Crystal & Symmetry & Method & Electrons per atom (filled shells, U 5f) & Band centre from the valence band top (filled shells, U 5f) [eV] & Electrons per atom (filled shells, S 3p) & Band centre from the valence band top (filled shells, S 3p) [eV] \\
\hline
CsLuUS$_5$ & No. 63 & r²SCAN+rVV10 & 2.9 & -0.88 & 4.5 & -3.05 \\